Calculated properties

## orthorhombic chlorosilane (SiH3Cl) (Pmn21, No. 31)
HSE06+D3 results
remark: without LO-TO splitting
highest Γ-point phonon frequency: 2285 cm-1

## EuGe3 (P63/mmc)
DFT-r2SCAN results
mean Bader charge on europium atoms: 1.33 e
mean Bader charge on germanium atoms: -0.44 e

## monoclinic Se2S (P21/c, No. 14), temperature: 900, bands: hse06, carriers: electrons, doping: 19
phonons at Γ and the response to a field (r2SCAN) results
AMSET input static dielectric constant ε0: 6.4
ħω_po: 6 meV

## monoclinic LaVF7 (P21/c, No. 14)
r2SCAN+U+rVV10 results
calculated density: 4.37 g/cm^3
energy relative to competing phases: 16 meV/atom

## orthorhombic NaBaRh4P4 (Cmmm, No. 65)
DFT-r2SCAN results
C_abs/V of a small sphere in water (400–700 nm): 17 μm²/μm³
C_abs/V of a small sphere in water (700–1350 nm): 9.4 μm²/μm³

## trigonal Y3AsSe2 (P-3m1, No. 164)
DFT-HSE06 results
theoretical band gap Eg: 0.00 eV

## triclinic C19H16N2OS (P1, No. 1)
r2SCAN+rVV10 results
Vzz at the O nucleus: -16.4 ×10²¹ V/m²
η of the EFG at O: 0.94
magnitude of e²qQ/h at the O site: 10.2 MHz
highest O NQR frequency: 2.71 MHz
Vzz at the S nucleus: -20.1 ×10²¹ V/m²
η of the EFG at S: 0.84

## rhombohedral Ga3Al2N4P (R3m, No. 160)
TPSS results
N(E) within ~0.2 eV of EF: 0.064 states/eV per atom

## rhombohedral Cd2Pb2ZnSe5 (R3m, No. 160)
DFT-HSE06 results
theoretical band gap Eg: 1.20 eV

## Fm-3m CaF2(111) on Immm Sr2PdO3(101), fit 2
r2SCAN+rVV10 results
work of separation W_sep: 0.785 J m⁻²
shortest interfacial contact distance: 2.32 Å
interface dipole: 1.15 eV

## MgPd14Pt (P4/mmm)
DFT-r2SCAN results
modulus of rigidity: 57 GPa
modulus of elasticity: 155 GPa

## anatase (titania)
DFT-r2SCAN results
average atomic basin volume of titanium from Bader analysis: 6.9 Å^3
average atomic basin volume of oxygen from Bader analysis: 13.7 Å^3

## rhombohedral Mg2CdZn2O5 (R3m, No. 160)
PET-OMat-S (machine-learned potential) results
remark: without LO-TO splitting
highest Γ-point phonon frequency: 612 cm-1

## monoclinic Pd2AgGa8 (C2/m, No. 12)
DFT-r2SCAN results
reflectivity at 450 nm: 73 %
reflectivity at 550 nm: 73 %
reflectivity at 633 nm: 73 %
reflectivity at 650 nm: 72 %

## monoclinic Ca2AgAuO4 (C2/m, No. 12)
DFT-PBEsol results
remark: doubtful
electron band mass: 0.52 m0

## triclinic CuMn2(PO4)2 (P-1, No. 2), at 600 K
r2SCAN+U results
κ_lat: 3.4 W m⁻¹ K⁻¹
isotopically pure lattice thermal conductivity: 3.4 W m⁻¹ K⁻¹
lattice thermal conductivity including grain-boundary scattering (100 nm grains): 2.8 W m⁻¹ K⁻¹
lattice thermal diffusivity: 1.1 mm²/s
volumetric specific heat at constant volume: 3.08 MJ/(m³ K)
heat-capacity-weighted phonon–phonon linewidth in per cent of frequency: 3.9

## zinc-blende Si0.5Sn0.5, +1.5% biaxial strain in the (111) plane, other dimensions held
DFT-PBEsol results
strain energy per atom: 5.413 meV/atom
average in-plane stress (tensile positive): 2.171 GPa

## Pd4Ir4Si3Ge (I4mm)
DFT-r2SCAN results
V/N: 15.2 Å³ per atom

## rhombohedral BaPd2Al (R-3m, No. 166)
DFT-r2SCAN results
C_abs/V of a small sphere in water (400–700 nm): 28 μm²/μm³
C_abs/V of a small sphere in water (700–1350 nm): 5.6 μm²/μm³

## orthorhombic Ag14InSb (Amm2, No. 38)
DFT-r2SCAN results
mean Bader charge on silver atoms: -0.03 e
mean Bader charge on indium atoms: 0.41 e
mean Bader charge on antimony atoms: -0.04 e

## BaCoZnP (P4/nmm)
r2SCAN+rVV10 results
Vzz at the P nucleus: -0.07 ×10²¹ V/m²
η of the EFG at P: 0.00

## monoclinic KYSiS4 (P21, No. 4)
DFT-HSE06 results
net magnetic moment μ: 0.00 μ_B/atom

## CaAuGe2 (Cmcm)
DFT-r2SCAN results
Re εr at 633 nm wavelength: 0.54
Im(ε) at 633 nm: 12

## monoclinic LiYSiO4 (P21/c, No. 14)
DFT-r2SCAN results
highest LO frequency of the IR-active modes: 1036 cm-1